LaMgPt2Ge2 (P-3m1) by DFT (r2SCAN) → unscreened Drude plasma energy 5.12 eV, minimum Drude plasma frequency over polarization directions 3.70 eV, lowest bulk plasmon energy 14.96 eV, solar absorptivity of the opaque material 46 %, VLT (10 nm film) 37 %, width of the hyperbolic frequency range 0.00 eV
Sc2Zr2N3 (C2/m) by DFT (r2SCAN) → unscreened Drude plasma energy 3.04 eV, minimum Drude plasma frequency over polarization directions 2.84 eV, lowest bulk plasmon energy 14.24 eV, plasmonic FOM (−Re ε/Im ε) at 633 nm 0.05, solar absorptivity of the opaque material 50 %, VLT (10 nm film) 35 %
LaMg2PtSn (I4mm) by DFT (r2SCAN) → unscreened Drude plasma energy 4.30 eV, minimum Drude plasma frequency over polarization directions 4.05 eV, lowest bulk plasmon energy 11.07 eV, plasmonic FOM (−Re ε/Im ε) at 633 nm 0.48, solar absorptivity of the opaque material 41 %, VLT (10 nm film) 29 %
Sc2ZrNi3Al3 (Amm2) by DFT (r2SCAN) → unscreened Drude plasma energy 3.80 eV, minimum Drude plasma frequency over polarization directions 2.83 eV, lowest bulk plasmon energy 15.68 eV, solar absorptivity of the opaque material 42 %, VLT (10 nm film) 18 %, width of the hyperbolic frequency range 0.00 eV
Sc2RhGa3 (Fmmm) by DFT (r2SCAN) → unscreened Drude plasma energy 4.04 eV, minimum Drude plasma frequency over polarization directions 3.30 eV, lowest bulk plasmon energy 13.98 eV, plasmonic FOM (−Re ε/Im ε) at 633 nm 0.01, solar absorptivity of the opaque material 43 %, VLT (10 nm film) 25 %
PuNi3-type NdIr3 by DFT (r2SCAN) → unscreened Drude plasma energy 3.03 eV, minimum Drude plasma frequency over polarization directions 2.92 eV, lowest bulk plasmon energy 14.31 eV, plasmonic FOM (−Re ε/Im ε) at 633 nm 0.27, solar absorptivity of the opaque material 35 %, VLT (10 nm film) 16 %
Zn2Ga6Sn (P4/mmm) by DFT (r2SCAN) → unscreened Drude plasma energy 9.60 eV, minimum Drude plasma frequency over polarization directions 8.28 eV, lowest bulk plasmon energy 13.48 eV, plasmonic FOM (−Re ε/Im ε) at 633 nm 2.1, solar absorptivity of the opaque material 10 %, VLT (10 nm film) 9 %
Sr2RhSi3 (Fmmm) by DFT (r2SCAN) → unscreened Drude plasma energy 3.56 eV, minimum Drude plasma frequency over polarization directions 0.97 eV, lowest bulk plasmon energy 12.95 eV, plasmonic FOM (−Re ε/Im ε) at 633 nm 0.17, solar absorptivity of the opaque material 49 %
Pd3Cd (I4/mmm) by DFT (r2SCAN) → unscreened Drude plasma energy 4.88 eV, minimum Drude plasma frequency over polarization directions 4.44 eV, plasmonic FOM (−Re ε/Im ε) at 633 nm 0.40, solar absorptivity of the opaque material 37 %, VLT (10 nm film) 26 %, width of the hyperbolic frequency range 0.00 eV
Ta6NbRu2 (C2/m) by DFT (r2SCAN) → unscreened Drude plasma energy 5.00 eV, minimum Drude plasma frequency over polarization directions 4.67 eV, lowest bulk plasmon energy 15.61 eV, plasmonic FOM (−Re ε/Im ε) at 633 nm 0.09, solar absorptivity of the opaque material 35 %, VLT (10 nm film) 15 %
Mg2PtZn (Cmcm) by DFT (r2SCAN) → unscreened Drude plasma energy 5.37 eV, minimum Drude plasma frequency over polarization directions 5.13 eV, plasmonic FOM (−Re ε/Im ε) at 633 nm 0.56, solar absorptivity of the opaque material 31 %, VLT (10 nm film) 23 %, interband ε_2 averaged over 800–2500 nm 39
MoPd3Pt4 (I4/mmm) by DFT (r2SCAN) → unscreened Drude plasma energy 4.39 eV, minimum Drude plasma frequency over polarization directions 3.66 eV, plasmonic FOM (−Re ε/Im ε) at 633 nm 0.62, solar absorptivity of the opaque material 27 %, VLT (10 nm film) 15 %, width of the hyperbolic frequency range 0.00 eV
Ca3Cu4Si4 (Immm) by DFT (r2SCAN) → unscreened Drude plasma energy 4.50 eV, minimum Drude plasma frequency over polarization directions 3.85 eV, lowest bulk plasmon energy 14.50 eV, plasmonic FOM (−Re ε/Im ε) at 633 nm 0.42, solar absorptivity of the opaque material 42 %, VLT (10 nm film) 47 %
Ni3CuGa2 (P4/mmm) by DFT (r2SCAN) → unscreened Drude plasma energy 5.99 eV, minimum Drude plasma frequency over polarization directions 4.59 eV, lowest bulk plasmon energy 15.74 eV, plasmonic FOM (−Re ε/Im ε) at 633 nm 0.46, solar absorptivity of the opaque material 37 %, VLT (10 nm film) 34 %
AgAuZn4 (F-43m) by DFT (r2SCAN) → unscreened Drude plasma energy 5.98 eV, lowest bulk plasmon energy 10.19 eV, plasmonic FOM (−Re ε/Im ε) at 633 nm 0.09, solar absorptivity of the opaque material 31 %, VLT (10 nm film) 10 %, interband ε_2 averaged over 800–2500 nm 37
Pt5Zn2Si (Pbam) by DFT (r2SCAN) → unscreened Drude plasma energy 3.33 eV, minimum Drude plasma frequency over polarization directions 2.89 eV, lowest bulk plasmon energy 18.56 eV, plasmonic FOM (−Re ε/Im ε) at 633 nm 0.46, solar absorptivity of the opaque material 36 %, VLT (10 nm film) 21 %
Zr3PdPt2Zn3 (P-62m) by DFT (r2SCAN) → unscreened Drude plasma energy 3.80 eV, minimum Drude plasma frequency over polarization directions 3.06 eV, lowest bulk plasmon energy 13.91 eV, solar absorptivity of the opaque material 42 %, VLT (10 nm film) 19 %, width of the hyperbolic frequency range 0.00 eV
ScHf2Pd4Si4 (Immm) by DFT (r2SCAN) → unscreened Drude plasma energy 2.56 eV, minimum Drude plasma frequency over polarization directions 2.00 eV, lowest bulk plasmon energy 17.86 eV, solar absorptivity of the opaque material 50 %, VLT (10 nm film) 24 %, width of the hyperbolic frequency range 0.00 eV
Hf3Nb3Sn2 (R32) by DFT (r2SCAN) → unscreened Drude plasma energy 3.43 eV, minimum Drude plasma frequency over polarization directions 3.32 eV, lowest bulk plasmon energy 17.96 eV, solar absorptivity of the opaque material 41 %, VLT (10 nm film) 22 %, width of the hyperbolic frequency range 0.00 eV
Pd3Bi (Pmmn) by DFT (r2SCAN) → unscreened Drude plasma energy 4.71 eV, minimum Drude plasma frequency over polarization directions 3.71 eV, plasmonic FOM (−Re ε/Im ε) at 633 nm 0.27, solar absorptivity of the opaque material 37 %, VLT (10 nm film) 24 %, width of the hyperbolic frequency range 0.00 eV
Sc5Mg2Pd2Pt (P4/mbm) by DFT (r2SCAN) → unscreened Drude plasma energy 2.75 eV, minimum Drude plasma frequency over polarization directions 2.44 eV, lowest bulk plasmon energy 11.92 eV, plasmonic FOM (−Re ε/Im ε) at 633 nm 0.28, solar absorptivity of the opaque material 40 %, VLT (10 nm film) 29 %
LaNiPdSn2 (P4/nmm) by DFT (r2SCAN) → unscreened Drude plasma energy 4.47 eV, minimum Drude plasma frequency over polarization directions 3.38 eV, lowest bulk plasmon energy 12.70 eV, plasmonic FOM (−Re ε/Im ε) at 633 nm 0.32, solar absorptivity of the opaque material 43 %, VLT (10 nm film) 40 %
Ni2IrGa3 (P4/mmm) by DFT (r2SCAN) → unscreened Drude plasma energy 5.65 eV, minimum Drude plasma frequency over polarization directions 5.09 eV, lowest bulk plasmon energy 19.78 eV, plasmonic FOM (−Re ε/Im ε) at 633 nm 0.14, solar absorptivity of the opaque material 43 %, VLT (10 nm film) 34 %
TaAu4Zn5 (P4/mmm) by DFT (r2SCAN) → unscreened Drude plasma energy 6.46 eV, minimum Drude plasma frequency over polarization directions 5.78 eV, lowest bulk plasmon energy 12.32 eV, plasmonic FOM (−Re ε/Im ε) at 633 nm 0.45, solar absorptivity of the opaque material 28 %, VLT (10 nm film) 22 %